Computed values

DFT-r2SCAN gives Cs3SO4F [P-43m, #215] a volume of the unit cell (9 atoms) of 208.8 Å³.
r2SCAN+rVV10 gives Ca4Ge2S3 [P-3m1, #164] a unit cell volume of 204.6 Å³ and a number of formula units Z of 1.
DFT-PBEsol predicts that HfTi3Ge4Si4 [C2, #5] has a volume of the conventional unit cell of 363.3 Å³, a number of formula units Z of 2 and a volume per atom of 15.14 Å³.
RPBE predicts that brannerite-type MgV2O6 (remark: it relaxed far from the starting structure) has a volume of the conventional unit cell (Z = 2) of 303.8 Å³.
RPBE gives fergusonite LuTaO4 [C2/c, #15] a unit cell volume of 301.5 Å³ and a number of formula units Z of 4.
BEEF-vdW predicts that frohbergite (FeTe2) has a volume of the conventional unit cell (Z = 2) of 130.4 Å³.
DFT-PBEsol gives Al3GaTi2O10 [Cm, #8] a cell volume of 333.5 Å³ and a number of formula units Z of 2.
r2SCAN+rVV10 gives MgInI3 [Cmcm, #63] a unit cell volume (Z = 4) of 699.6 Å³.
DFT-PBEsol gives NbWCN [Pm] a volume of the conventional unit cell (8 atoms) of 84.03 Å³.
SevenNet-0 (machine-learned potential) predicts that TaRuRhCo [Pmmm, #47] has a unit cell volume of 56.07 Å³ and a number of formula units Z of 1.
rVV10 gives C6H4BrN3 [Fdd2, #43] a unit-cell volume (Z = 16) of 2661 Å³.
DFT-PBEsol gives SrPb3S4 [R-3m] a cell volume V (hexagonal axes, Z = 3) of 624.9 Å³.
HISS predicts that Ti4W5 [I4/mmm] has a volume of the unit cell (18 atoms) of 288.6 Å³ and a volume per atom of 16.03 Å³.
PET-OMAD-S (machine-learned potential) predicts that ZrCu2Ga [P4/mmm, #123] has a cell volume V of 60.44 Å³ and a number of formula units Z of 1.
DFT-r2SCAN gives LaTlPb2 [P4/mmm, #123] a unit cell volume of 118.9 Å³ and a number of formula units Z of 1.
DFT-r2SCAN gives LiNd [Pm-3m, #221] a cell volume of 56.86 Å³ and a number of atoms in the cell of 2.
SevenNet-0 (machine-learned potential) gives TaIn2O4 [Imma, #74] (remark: doubtful: it relaxed to a cell whose proportions differ from the given one's by over 8%) a unit cell volume (28 atoms) of 472.2 Å³ and a volume per atom of 16.86 Å³.
DFT-r2SCAN predicts that Mn8H5 [P-4m2] has a unit cell volume of 120.6 Å³ and a number of atoms in the cell of 13.
vdW-DF-cx predicts that TiO2 [C2/m, #12] has a volume of the unit cell of 210.1 Å³ and a number of formula units Z of 6.
WC gives WP [P-6m2, #187] a unit-cell volume (2 atoms) of 28.73 Å³.
DFT-r2SCAN gives PrAu4Zn2 [I4/mmm, #139] a unit cell volume of 262.8 Å³ and a number of formula units Z of 2.
MACE-MPA-0 (machine-learned potential) predicts that Na3TeF [Pm-3m] has a unit cell volume (5 atoms) of 106.8 Å³.
PET-OMat-S (machine-learned potential) gives Ti3Rh2Cu2Al [Pmm2] a cell volume (8 atoms) of 117.9 Å³.
DFT-PBE gives ScAlN2 [P3m1, #156] a cell volume of 50.22 Å³ and a number of formula units Z of 1.
GFN1-xTB (tight binding) gives hexagonal GaN a conventional cell volume of 51.82 Å³ and a number of atoms in the cell of 4.
r2SCAN+rVV10 gives TlCaBiI6 [P312] a conventional cell volume of 398.7 Å³ and a number of formula units Z of 1.
r2SCAN+D3(BJ) gives C10H12N2O8Te2 [P-1, #2] a cell volume V of 365.4 Å³, a number of formula units Z of 1 and a volume per atom of 10.75 Å³.
DFT-r2SCAN gives BaPbO3 [R-3] a unit-cell volume (hexagonal axes) of 524.5 Å³ and a number of formula units Z of 6.
DFT-r2SCAN predicts that Ba6Au2Al [Fmmm, #69] has a cell volume V (36 atoms) of 1560 Å³.
rigid-ion Morse (force field) gives Ba2LiScO4 [P4/mmm, #123] a volume of the conventional unit cell of 144.4 Å³, a number of atoms in the cell of 8 and a volume per atom of 18.05 Å³.
DFT-r2SCAN predicts that HoOF [R-3m, #166] has a unit-cell volume (hexagonal axes) of 231.1 Å³ and a number of atoms in the cell of 18.
MACE-MPA-0 (machine-learned potential) predicts that Y3ReO8 [Cmcm, #63] has a conventional cell volume of 607.2 Å³, a number of atoms in the cell of 48 and a volume per atom of 12.65 Å³.